N12 predicts that Cs2CaCdSb2 [P-4m2] has a frequency of the lowest Γ-point optical mode (negative values denote imaginary frequencies) of 47.30 1/cm.